Computed values

compound; space group; theory; result
CsMo2O3(PO4)2; P2_1/c; r2SCAN+U; "mean Bader charge (Cs) 0.94 e; mean Bader charge (Mo) 2.80 e; mean Bader charge (P) 3.91 e; mean Bader charge (O) -1.30 e"
AmZn3P3; Cmcm; r²SCAN; "mean Bader charge (Am) 1.43 e; mean Bader charge (Zn) 0.65 e; mean Bader charge (P) -1.13 e"
Mg2Ag4Zn3; C2/m; r²SCAN; "mean Bader charge (Mg) 1.58 e; mean Bader charge (Ag) -0.76 e; mean Bader charge (Zn) -0.04 e"
Sc3Pd2Al; P4/mmm; r²SCAN; "mean Bader charge (Sc) 1.51 e; mean Bader charge (Pd) -1.67 e; mean Bader charge (Al) -1.20 e"
Au2Se; P4/nmm; r2SCAN+rVV10; "mean Bader charge (Au) 0.05 e; mean Bader charge (Se) -0.11 e"
Tl3Zn2F7; I4/mmm; r²SCAN; "mean Bader charge (Tl) 0.87 e; mean Bader charge (Zn) 1.51 e; mean Bader charge (F) -0.81 e"
Ca2Cu3Al; P6_3/mmc; r²SCAN; "mean Bader charge (Ca) 1.29 e; mean Bader charge (Cu) -0.93 e; mean Bader charge (Al) 0.20 e"
Y3ScCu4; P4/mmm; r²SCAN; "mean Bader charge (Y) 1.49 e; mean Bader charge (Sc) 1.49 e; mean Bader charge (Cu) -1.49 e"